Within r2SCAN+rVV10, AgGaTeSe (I212121) is found to have a net magnetic moment of 0.00 μB per formula unit.
Within PBEsol, Mn2Fe5Be6 (R-3m) is found to have a net magnetic moment of 0.00 μB per formula unit.